First-principles data

compound, symmetry, method, result
BaCaNiF6, P-31c, r2SCAN+U, convex hull distance ΔE_hull 75 meV per atom; mass per unit volume 3.84 g/cm³
Ag2Ge3Te4, C2/m, r2SCAN+rVV10, convex hull distance ΔE_hull 101 meV per atom; cohesive energy 3.14 eV/atom; mass per unit volume 6.58 g/cm³; DFT+SOC formation energy 0.036 eV/atom
Fe2NiAu, P4/mmm, DFT (r2SCAN), avg. Im ε_inter for λ from 800 to 2500 nm 22
CrFe3Rh4, P4/mmm, DFT (r2SCAN), average Cr Bader charge 0.91 e; average Fe Bader charge 0.67 e; average Rh Bader charge -0.73 e